Computed values

[r2SCAN+rVV10] C₆H₉N₃S₃ (P6₃/m, no. 176): electron DOS effective mass = 4.1 m₀, effective DOS Nc (T = 300 K) = 2.1e+20 per cm³, ΔE to next CB = 0.00 eV, hole effective mass mp* = 3.6 m₀, valence-band density-of-states effective mass = 7.5 m₀, effective density of states in the valence band at 300 K = 5.2e+20 per cm³
[r2SCAN+rVV10] SrPo (Fm-3m): electron DOS effective mass = 0.90 m₀, effective DOS Nc (T = 300 K) = 2.1e+19 per cm³, ΔE to next CB = 1.99 eV, hole effective mass mp* = 0.59 m₀, valence-band density-of-states effective mass = 1.1 m₀, effective density of states in the valence band at 300 K = 3.1e+19 per cm³
[r2SCAN] Cu₂ZrTeSe₂ (C2/m, no. 12): electron DOS effective mass = 1.4 m₀, effective DOS Nc (T = 300 K) = 4.1e+19 per cm³, ΔE to next CB = 0.47 eV, hole effective mass mp* = 0.68 m₀, valence-band density-of-states effective mass = 1.1 m₀, effective density of states in the valence band at 300 K = 3e+19 per cm³
[r2SCAN] Li₃Y₂TiS₆ (C2/m, no. 12): electron DOS effective mass = 1.8 m₀, effective DOS Nc (T = 300 K) = 6.1e+19 per cm³, energy offset of the next same-spin conduction band = 0.12 eV, hole effective mass mp* = 5.5 m₀, valence-band density-of-states effective mass = 12 m₀, effective density of states in the valence band at 300 K = 1.1e+21 per cm³